Ni₅CoFeMn (Amm2, No. 38) / r2SCAN / unit-cell volume (16 atoms): 176.7 Å³
CsMoO2Cl3 (Imma) / r2SCAN+rVV10 / unit-cell volume (Z = 4): 753.2 Å³
ordered SnS₁.₅Se₀.₅ (Cm, No. 8) / r2SCAN+D3(BJ) / unit-cell volume (12 atoms): 286.1 Å³
Hg₅S₃SeTe (R3m, No. 160) / r2SCAN / unit-cell volume (hexagonal axes): 691.7 Å³ / number of atoms in the cell: 30
manganese phosphorus trisulfide (MnPS₃) (C2/m, No. 12) / RPBE (remark: it relaxed far from the starting structure) / unit-cell volume: 541.6 Å³ / number of atoms in the cell: 20 / volume per atom: 27.08 Å³
Ga₂AgLi (P2/m, No. 10) / MACE-MPA-0 (machine-learned potential) / unit-cell volume: 197.5 Å³ / number of formula units Z: 3
calcium zirconium selenide (CaZrSe₃) (Pnma, No. 62) / r2SCAN / unit-cell volume: 565.6 Å³ / number of atoms in the cell: 20
W₃NbS₂Se₆ (Cm, No. 8) / PBE+D3(BJ) / unit-cell volume (Z = 2): 468.0 Å³
AcS (Fm-3m, No. 225) / r2SCAN+rVV10 / unit-cell volume (8 atoms): 224.2 Å³
VNbO₄ (Pmc2₁, No. 26) / PBEsol / unit-cell volume: 141.8 Å³ / number of formula units Z: 2
AgCaAs (F-43m, No. 216) / r2SCAN / unit-cell volume (Z = 4): 278.7 Å³
AlAgPtRu (F-43m, No. 216) / HSE06 (remark: doubtful) / unit-cell volume (16 atoms): 246.0 Å³ / volume per atom: 15.37 Å³
AlGa₂BSb₄ (I-42m, No. 121) / PBEsol+D3 / unit-cell volume: 410.5 Å³ / number of atoms in the cell: 16
In₃Au₂Hf₃ (P-62m, No. 189) / r2SCAN / unit-cell volume: 165.9 Å³ / number of atoms in the cell: 8
BiMg₂N₃ (Cmc2₁, No. 36) / r2SCAN+D3(BJ) / unit-cell volume: 341.3 Å³ / number of atoms in the cell: 24
PdGdKO₃ (C2/m, No. 12) / HSE06 / unit-cell volume: 364.1 Å³ / number of atoms in the cell: 24